First-principles data

trigonal As₂C₂TaV₃ (space group P3m1) by DFT-r2SCAN => bandwidth of hyperbolic dispersion 0.00 eV, average interband ε₂ between 800 and 2500 nm 40
orthorhombic Al₃Ca₄Zn (space group Pmm2) by DFT-r2SCAN => bulk modulus B 32 GPa
Sr4SiTeSe (space group I212121) by r²SCAN+rVV10 => magnetization M 0.00 Bohr magnetons per atom
Ac3O4At (space group P4/mmm) by DFT-r2SCAN => E_above_hull 0.0 meV atom⁻¹, ρ_calc 8.36 g/cm³, spin-orbit-corrected formation energy per atom -3.334 eV atom⁻¹
rhombohedral Ba₃InLaS₆ (space group R3̄c) by r²SCAN+rVV10 => In–S nearest-neighbor distance 2.65 angstrom, La–S nearest-neighbor distance 2.88 angstrom, Ba–S nearest-neighbor distance 3.18 angstrom
monoclinic La₆PTe₅ (space group C2/m) by r²SCAN+rVV10 => centre of gravity of the occupied Te 5s states with respect to the Fermi energy -12.09 eV, 5p orbital population per Te atom (occupied states) 4.4, centre of gravity of the occupied Te 5p states with respect to the Fermi energy -3.83 eV
rhombohedral BBr₁₂La₇ (space group R3̄) by r²SCAN+rVV10 => 5d orbital population per La atom (occupied states) 1.9, lanthanum 5d band centre (filled states only, valence band top at zero) -3.11 eV, 4f orbital population per La atom (occupied states) 0.2, lanthanum 4f band centre (filled states only, valence band top at zero) -2.79 eV, 2p orbital population per B atom (occupied states) 2.4, boron 2p band centre (filled states only, valence band top at zero) -0.99 eV
Ca4Sb2Te (space group I-42d) by r²SCAN + SOC => undoped electrical conductivity over relaxation time at 900 K 0.0021 ×10¹⁸ per Ω m s